Simulation summary

Task: estimate the revPBE+D3 result for trigonal palladium ditelluride (PdTe2) (P-3m1).
Answer: unit cell volume (Z = 1) 69.63 Å³ and volume per atom 23.21 Å³

Task: estimate the PET-MAD-S 1.6 (machine-learned potential) result for rocksalt lanthanum nitride (Fm-3m).
Answer: unit cell volume 143.4 Å³, number of atoms in the cell 8 and volume per atom 17.92 Å³

Task: estimate the r²SCAN result for Hf4FePd (P4/mcc).
Answer: unit cell volume 226.9 Å³ and number of atoms in the cell 12

Task: estimate the r²SCAN result for monoclinic Al2Cu (C2/c).
Answer: unit cell volume 171.0 Å³, number of formula units Z 4 and volume per atom 14.25 Å³

Task: estimate the r2SCAN+rVV10 result for rhombohedral PtO8ICl (R3).
Answer: unit cell volume (hexagonal axes, Z = 3) 470.5 Å³ and volume per atom 14.26 Å³

Task: estimate the PET-OMat-S (machine-learned potential) result for hexagonal zirconium monophosphide.
Answer: unit cell volume 149.7 Å³, number of formula units Z 4 and volume per atom 18.72 Å³

Q: What does r2SCAN+rVV10 give for trigonal CdBeTe2 (P3m1)?
A: The unit cell volume is 105.5 Å³ and the number of formula units Z is 1.

Q: What does GGA-PBEsol give for monoclinic CaSi2O5?
A: The unit cell volume (32 atoms) is 323.0 Å³.

Task: estimate the r2SCAN+rVV10 result for Ag2HgOBr2 (Cmc21).
Answer: unit cell volume 567.4 Å³ and number of atoms in the cell 24

Q: What does PET-OMAD-S (machine-learned potential) give for rhombohedral Ta2CSi (R-3m)?
A: The unit cell volume (hexagonal axes, 12 atoms) is 164.9 Å³.

Task: estimate the r2SCAN+rVV10 result for hexagonal Sr3CoC3N3 (P6_3/m).
Answer: unit cell volume (Z = 2) 347.4 Å³

Task: estimate the r²SCAN result for orthorhombic ScIn2GaN4 (Cmmm).
Answer: unit cell volume 186.1 Å³ and number of atoms in the cell 16

Q: What does GGA-PBEsol give for trigonal RbLiRhF6 (P312)?
A: The unit cell volume (9 atoms) is 146.2 Å³.

Q: What does SevenNet-0 (machine-learned potential) give for MgZnSe2 (P4/mmm)?
A: The unit cell volume is 81.23 Å³, the number of atoms in the cell is 4 and the volume per atom is 20.31 Å³.

Q: What does PET-MAD-S 1.6 (machine-learned potential) give for hexagonal BaLu2Ti (P-6m2)?
A: The unit cell volume (Z = 1) is 116.0 Å³ and the volume per atom is 28.99 Å³.

Q: What does HSE give for tetragonal NbNiNO (P4/nmm)?
A: The unit cell volume (8 atoms) is 73.30 Å³ and the volume per atom is 9.163 Å³.

Q: What does HSE give for tetragonal Al8Pb (I4/mmm)?
A: The unit cell volume (Z = 2) is 329.0 Å³.

Q: What does r2SCAN+D3(BJ) give for orthorhombic ZrVN2 (Pmma)?
A: The unit cell volume (8 atoms) is 83.66 Å³.

Task: estimate the r2SCANh result for scheelite-type yttrium arsenate.
Answer: unit cell volume 278.6 Å³ and number of formula units Z 4

Task: estimate the BEEF-vdW result for SnSe (R-3m) (remark: doubtful: it relaxed to a cell whose proportions differ from the given one's by over 8%).
Answer: unit cell volume (hexagonal axes) 398.0 Å³, number of atoms in the cell 12 and volume per atom 33.17 Å³

Task: estimate the GGA-PBEsol result for cubic hafnium disulfide (HfS2) (Fm-3m).
Answer: unit cell volume 232.0 Å³ and number of formula units Z 4

Task: estimate the r2SCAN+rVV10 result for Rb2HgBr4 (P21/m).
Answer: unit cell volume (Z = 2) 509.7 Å³

Task: estimate the r²SCAN result for tetragonal cadmium sulfate (CdSO4) (I4_1/a).
Answer: unit cell volume 268.1 Å³ and number of formula units Z 4

Task: estimate the GGA-PBEsol result for HfZr2TiC2N2 (C2/m).
Answer: unit cell volume 184.6 Å³ and number of formula units Z 2